Computed values

[r2SCAN+SOC] AlZr2Sn (I4/mmm): volume of the conventional unit cell (8 atoms) = 164.9 Å³, volume per atom = 20.61 Å³
[HSE] KNaC2 (Pnma): volume of the conventional unit cell (16 atoms) = 309.1 Å³, volume per atom = 19.32 Å³
[SevenNet-0 (machine-learned potential)] MgCoAu (Amm2): cell volume = 188.4 Å³, number of formula units Z = 4, volume per atom = 15.70 Å³
[PET-OMat-S (machine-learned potential)] Y2LuAlO6 (R-3): volume of the unit cell (hexagonal axes) = 369.2 Å³, number of atoms in the cell = 30, volume per atom = 12.31 Å³
[SCAN+rVV10] wurtzite ZnTe (P63mc): unit cell volume (Z = 2) = 111.3 Å³
[r²SCAN] K4Mn15S21 (C2/m): volume of the conventional unit cell = 1562 Å³, number of formula units Z = 2, volume per atom = 19.53 Å³
[r2SCAN+rVV10] PbPtBr6 (C2/c): unit cell volume (32 atoms) = 947.5 Å³, volume per atom = 29.61 Å³
[r2SCAN+U] Li5Mn4O10 (P1): cell volume V = 169.5 Å³, number of formula units Z = 1, volume per atom = 8.920 Å³